Computed values

[PBEsol] Pd3AgTe [P21/m], (010) surface, 7.1 Å film: specific surface energy = 1.01 J/m^2
[r²SCAN] (121) orthorhombic HfO₄Ti surface [Pca2₁, #29]: specific surface energy = 1.19 J/m^2
[r²SCAN] (111) cubic Al₂Zr surface [Fd3̄m, #227]: specific surface energy = 1.61 J/m^2
[r²SCAN] (010) O-form O₅P₂ surface, top layer a half-occupied layer of O, then O and P: specific surface energy = 0.89 J/m^2
[r²SCAN] (112) tetragonal Pt₂Sc₂SnTe surface [I4̄2d, #122] (remark: may be polar): specific surface energy = 1.31 J/m^2
[r²SCAN] (001) clinopyroxene CaGe₂O₆Zn surface, 10.5 Å thick film: specific surface energy = 0.94 J/m^2
[r²SCAN] (112) orthorhombic NbW surface [Cmmm, #65]: specific surface energy = 3.16 J/m^2
[r²SCAN] CaMn2Bi2 [P21/m], (10-1) surface, ending in Bi over Mn: specific surface energy = 0.47 J/m^2
[r²SCAN] (100) orthorhombic Ag₃NaO₂ surface [Ibam, #72]: specific surface energy = 0.71 J/m^2
[r²SCAN] (100) monoclinic Pd₅S₂ surface [C2/c, #15], top layer a half-occupied layer of Pd, then Pd and S: specific surface energy = 0.70 J/m^2
[r2SCAN+SOC] AuZn5 [P21/m], (001) surface, 11.3 Å film (remark: doubtful: it includes the strain energy of another functional's geometry): specific surface energy = 0.93 J/m^2
[r2SCAN+U] ScCrO3 [Pnma], (001) surface, ending in O over 2 O and Sc: specific surface energy = 2.05 J/m^2
[PBEsol] (110) monoclinic Mg₂MnS₆Sc₂ surface [C2/m, #12], 10.4 Å thick film: specific surface energy = 0.80 J/m^2
[r²SCAN] (202̄5) rhombohedral Fe₃PdZr₂ surface [R3̄m, #166]: specific surface energy = 2.29 J/m^2
[r²SCAN] (011̄8) rhombohedral InN₃OSn₂ surface [R3̄m, #166] (remark: may be polar): specific surface energy = 1.71 J/m^2
[r²SCAN] (010) monoclinic AlCuSSe surface [Cc, #9], top layer Cu, then AlSeS: specific surface energy = 0.54 J/m^2
[r²SCAN] (100) tetragonal CoFeSn₄ surface [I422, #97], 12.6 Å thick film (remark: doubtful): specific surface energy = 0.74 J/m^2
[r2SCAN+rVV10] Y2ThN [Immm], (010) surface: specific surface energy = 1.14 J/m^2
[HISS] (001) tetragonal CdS surface [P4₂/mnm, #136], 10.4 Å thick film (remark: doubtful: it includes the strain energy of another functional's geometry): specific surface energy = 0.50 J/m^2
[r²SCAN] (102) orthorhombic CuSc₂Si₃ surface [Fmmm, #69]: specific surface energy = 1.29 J/m^2
[HSE06] (112̄0) rhombohedral CoCuPt₂ surface [R3m, #160], 6.7 Å thick film (remark: doubtful: it includes the strain energy of another functional's geometry): specific surface energy = 1.78 J/m^2
[r²SCAN] Hf6Co16Si7 [Fm-3m], (100) surface: specific surface energy = 2.54 J/m^2
[r²SCAN] Sc3MgRu2 [P4/mmm], (101) surface, ending in Ru over Sc: specific surface energy = 1.78 J/m^2
[PET-OMAD-S (machine-learned potential)] Sc2PdAg [Fm-3m], (110) surface, 7.0 Å film: specific surface energy = 1.21 J/m^2